DFT results

Formula & Space group & Theory & Near-Fermi-level density of states (DOS, window half-width ≈ 0.2 eV) [states/eV per atom] \\
\hline
SnTe3 & P4/mmm & HSE06 & 0.410 \\